When Mo3Al (Pm-3m) is calculated with PET-OMat-S (machine-learned potential) (remark: without LO-TO splitting), the maximum zone-center phonon frequency (no LO-TO splitting) is 328 cm-1.
We ran GW (G0W0@PBE) on AlGaN2 (R-3m, #166) and found that its computed band-gap energy is 3.7 eV.